DFT results

Task: estimate the HSE06 hybrid DFT result for intermetallic Au₇Ag₂ in P3̄1m, #162.
Answer: cell volume V (Z = 1) 158.1 Å³ and volume per atom 17.57 Å³

Q: What does PBE0 give for cubic perovskite BaSiO3 in Pm-3m?
A: The cell volume V (Z = 1) is 53.80 Å³ and the volume per atom is 10.76 Å³.

Task: estimate the MACE-MPA-0 (machine-learned potential) result for the bismuth ruthenium oxide BiRuO₃ in R3c, #161.
Answer: cell volume V (hexagonal axes) 383.5 Å³ and number of atoms in the cell 30

Task: estimate the r2SCAN meta-GGA result for Li₂LaBiSe₃S in Pm, #6.
Answer: cell volume V (Z = 1) 197.5 Å³

Q: What does DFT (PBEsol) give for Hg₂SnSiAs₄ in Fmm2, #42?
A: The cell volume V is 835.3 Å³ and the number of formula units Z is 4.

Task: estimate the r²SCAN+rVV10 result for Pt₄S₂SeOTe₄ in Cm, #8.
Answer: cell volume V (24 atoms) 494.3 Å³

Q: What does HSE06+D3 give for CuSH in P3̄m1, #164?
A: The cell volume V is 83.70 Å³, the number of formula units Z is 2 and the volume per atom is 13.95 Å³.

Task: estimate the r²SCAN+rVV10 result for the dysprosium scandium indium telluride DySc₂In₃Te₆ in C2/m, #12.
Answer: cell volume V (24 atoms) 744.7 Å³ and volume per atom 31.03 Å³

Task: estimate the DFT (PBEsol) result for MgZnSiO4 in Imma.
Answer: cell volume V 268.6 Å³ and number of atoms in the cell 28

Q: What does DFT (PBEsol) give for B4 MgS?
A: The cell volume V is 90.13 Å³, the number of formula units Z is 2 and the volume per atom is 22.53 Å³.

Q: What does r²SCAN+rVV10 give for intermetallic BaAuBi in P6̄m2, #187?
A: The cell volume V is 97.71 Å³ and the number of atoms in the cell is 3.

Task: estimate the r2SCAN meta-GGA result for the scandium titanium oxide ScTi₂O in P4/nmm, #129.
Answer: cell volume V 115.3 Å³ and number of formula units Z 2

Task: estimate the DFT-LDA result for the barium nickel selenide BaNiSe₃ in P6₃/mmc, #194.
Answer: cell volume V (10 atoms) 225.8 Å³

Q: What does DFT (PBEsol) give for vacancy-ordered double perovskite Cs₂HfCl₆?
A: The cell volume V (Z = 4) is 1103 Å³.

Task: estimate the r²SCAN+rVV10 result for the potassium gallium selenide KGaSe₂ in C2/c, #15.
Answer: cell volume V (64 atoms) 1789 Å³

Task: estimate the SevenNet-l3i5 (machine-learned potential) result for ZnSnAs2 in P-4m2.
Answer: cell volume V 105.8 Å³, number of formula units Z 1 and volume per atom 26.44 Å³

Task: estimate the r²SCAN+rVV10 result for the cesium indium telluride CsInTe₂ in C2/c, #15.
Answer: cell volume V (Z = 16) 2746 Å³

Q: What does SOGGA give for Pb₂Sn₄MgCdTe₈ in Fmmm, #69?
A: The cell volume V (64 atoms) is 1919 Å³.

Q: What does r2SCAN meta-GGA give for intermetallic MoCoNi₂ in I4/mmm, #139?
A: The cell volume V (8 atoms) is 92.64 Å³.

Task: estimate the DFT (PBEsol) result for SrCaHfSnO₆ in F4̄3m, #216.
Answer: cell volume V (Z = 4) 535.2 Å³

Q: What does DFT (PBEsol) give for the hafnium zirconium niobium nitride HfZrNbN₃ in C2, #5?
A: The cell volume V (12 atoms) is 134.8 Å³.

Q: What does vdW-DF2 give for LaCuSi in I-4m2?
A: The cell volume V is 277.6 Å³, the number of formula units Z is 4 and the volume per atom is 23.13 Å³.

Task: estimate the r2SCAN meta-GGA result for the cadmium zinc telluride CdZn₅Te₆ in R3m, #160.
Answer: cell volume V (hexagonal axes, 36 atoms) 1067 Å³ and volume per atom 29.63 Å³

Q: What does HSE06 hybrid DFT give for the potassium tin bismuth arsenide K₂Sn₂BiAs in Pmc2₁, #26?
A: The cell volume V is 422.8 Å³, the number of atoms in the cell is 12 and the volume per atom is 35.23 Å³.

Task: estimate the DFT (PBEsol) result for the barium tungsten tin oxide Ba₄WSnO₈ in P4/mmm, #123.
Answer: cell volume V 219.2 Å³ and number of atoms in the cell 14

Task: estimate the r2SCAN meta-GGA result for intermetallic TaNbW₆ in Cmmm, #65.
Answer: cell volume V 785.0 Å³, number of atoms in the cell 48 and volume per atom 16.36 Å³

Task: estimate the RPBE result for the scandium gallium nitride ScGaN₂ in P3m1, #156.
Answer: cell volume V (4 atoms) 54.40 Å³

Q: What does DFT (PBEsol) give for the cadmium lead selenide CdPbSe₂ in P4̄m2, #115?
A: The cell volume V is 133.2 Å³ and the number of formula units Z is 1.

Q: What does r2SCAN meta-GGA give for Ti₂Se₂S in R3̄m, #166?
A: The cell volume V (hexagonal axes) is 297.1 Å³ and the number of formula units Z is 3.

Task: estimate the MACE-MPA-0 (machine-learned potential) result for Ba4GeSeTe4 in R3m.
Answer: cell volume V (hexagonal axes, 30 atoms) 1180 Å³

Q: What does PET-OMat-S+D3(BJ) (machine-learned potential) give for Ag₂TeI₆ in R3̄, #148?
A: The cell volume V (hexagonal axes) is 930.0 Å³ and the number of formula units Z is 3.

Q: What does r²SCAN+rVV10 give for the strontium yttrium arsenide SrY₅As₄ in P3̄m1, #164?
A: The cell volume V (Z = 1) is 287.7 Å³ and the volume per atom is 28.77 Å³.